With DFT-r2SCAN, we obtain for Ba2SrB18 (P4/mmm) an energy above hull of 2 meV/atom, a cohesive energy of 6.10 eV/atom, a states at Fermi level of 0.01 per eV per atom, an unenhanced Sommerfeld coefficient of 0.4 mJ/(mol K²) and a density of 4.04 g/cm³. With DFT-r2SCAN, we obtain for bismuth magnesium indium oxide (BiMg2InO6) (R3) a vibrational entropy (50 K) of 9 J/(mol K), a vibrational entropy (100 K) of 38 J/(mol K), a vibrational entropy (200 K) of 112 J/(mol K), a vibrational entropy (298 K) of 180 J/(mol K), a vibrational entropy (600 K) of 331 J/(mol K) and a vibrational entropy (1000 K) of 453 J/(mol K). Calculations on yttrium ruthenium phosphide (Y2RuP) (Amm2) with PBEsol+DMFT yield an electronic heat capacity coefficient γ of 4.688 mJ/(mol K²). Calculations on MnPd3Zn2 (Cmmm) with DFT-r2SCAN yield an energy above hull of 6 meV/atom, a cohesive energy of 3.65 eV/atom, a states at Fermi level of 0.20 per eV per atom, an unenhanced Sommerfeld coefficient of 2.82 mJ/(mol K²) and a density of 9.83 g/cm³.